{"compound": "Tl2Cu3(SeO3)6", "space_group": "P-1", "method": "r2SCAN", "mean electron effective mass [m_e]": 6.40}
{"compound": "SbAs7O12", "space_group": "P1", "method": "TASK", "mean electron effective mass [m_e]": 1.22}
{"compound": "InAsSe3", "space_group": "Cmc21", "method": "r2SCAN+rVV10", "mean electron effective mass [m_e]": 0.26}
{"compound": "C5FeO5", "space_group": "C2/c", "system": "+1.2% biaxial strain in the (100) plane", "method": "rVV10", "mean electron effective mass [m_e]": 4.79}
{"compound": "scandium tantalate (ScTaO4)", "space_group": "P21", "method": "r2SCAN", "mean electron effective mass [m_e]": 2.26}
{"compound": "TlMnBr3", "space_group": "Pm-3m", "method": "EV93", "mean electron effective mass [m_e]": 0.84}
{"compound": "Sr2GeSe3", "space_group": "C2/c", "method": "r2SCAN+rVV10", "mean electron effective mass [m_e]": 0.51}
{"compound": "C6H8N2O3", "space_group": "C2/c", "system": "at 6 gigapascals", "method": "HSE06+D3(BJ)", "mean electron effective mass [m_e]": 2.55}
{"compound": "C12H10N4O6", "space_group": "C2/c", "method": "r2SCAN+rVV10", "mean electron effective mass [m_e]": 6.20}
{"compound": "Na3Sc3TiS8", "space_group": "R-3m", "method": "r2SCAN", "mean electron effective mass [m_e]": 1.70}
{"compound": "InCr(BO3)2", "space_group": "R-3", "method": "r2SCAN+U", "mean electron effective mass [m_e]": 5.00}
{"compound": "SnPtS2Se2", "space_group": "C2/m", "method": "HSE06+D3(BJ)", "mean electron effective mass [m_e]": 0.41}
{"compound": "Li2YPuTe4", "space_group": "P2/m", "method": "r2SCAN+rVV10", "mean electron effective mass [m_e]": 9.50}
{"compound": "CsKLi2ZrS4", "space_group": "P2", "method": "HSE06", "remark": "doubtful", "mean electron effective mass [m_e]": 1.31}
{"compound": "GeP2O6F2", "space_group": "P-3", "method": "rev-vdW-DF2", "mean electron effective mass [m_e]": 0.77}
{"compound": "alpha-cristobalite germanium dioxide", "system": "+1.6% (100) biaxial strain", "method": "r2SCAN", "mean electron effective mass [m_e]": 0.45}
{"compound": "Ca4SbCl5", "space_group": "Immm", "method": "r2SCAN", "remark": "doubtful", "mean electron effective mass [m_e]": 0.47}
{"compound": "Lu2S2Te", "space_group": "Immm", "method": "HSE06", "mean electron effective mass [m_e]": 0.33}
{"compound": "YbH4As2", "space_group": "I41/amd", "method": "r2SCAN", "mean electron effective mass [m_e]": 0.46}
{"compound": "La2CdS4", "space_group": "Fd-3m", "method": "r2SCAN", "mean electron effective mass [m_e]": 0.28}
{"compound": "CsScMnCl6", "space_group": "P312", "method": "r2SCAN+rVV10", "remark": "doubtful", "mean electron effective mass [m_e]": 3.96}
{"compound": "AgBiO(SeO4)", "space_group": "C2/c", "method": "r2SCAN", "mean electron effective mass [m_e]": 0.79}
{"compound": "Rb2Zn2O3", "space_group": "C2/m", "method": "r2SCAN", "mean electron effective mass [m_e]": 0.33}
{"compound": "Fe7O8", "space_group": "P-1", "method": "r2SCAN+U", "mean electron effective mass [m_e]": 16.00}
{"compound": "LiAgSe", "space_group": "Pmn21", "method": "r2SCAN", "mean electron effective mass [m_e]": 0.23}
{"compound": "C14H12N2O4Pb", "space_group": "P-1", "method": "r2SCAN+rVV10", "mean electron effective mass [m_e]": 4.70}
{"compound": "Cs6GaBAs4", "space_group": "C2", "method": "PBEsol", "mean electron effective mass [m_e]": 0.32}
{"compound": "CsK3ZnSb2", "space_group": "P63/mmc", "method": "r2SCAN+rVV10", "mean electron effective mass [m_e]": 0.42}
{"compound": "SrPb2(BO3)2", "space_group": "P-3", "method": "r2SCAN+rVV10", "mean electron effective mass [m_e]": 1.20}
{"compound": "perovskite KMgF3", "space_group": "Pm-3m", "method": "mBJ", "mean electron effective mass [m_e]": 0.60}
{"compound": "SrSnHgO2Br2", "space_group": "Cm", "method": "PBEsol", "mean electron effective mass [m_e]": 0.71}
{"compound": "Sr2ZnPAs", "space_group": "Cmc21", "method": "PBEsol", "mean electron effective mass [m_e]": 0.14}